Simulation summary

## Zr$_{2}$Ti$_{2}$SbAs (I4mm)
r2SCAN results
total magnetic moment: 0.00 μB per formula unit

## PbICl (Pnma)
rev-vdW-DF2 results
total magnetic moment: 0.00 μB per formula unit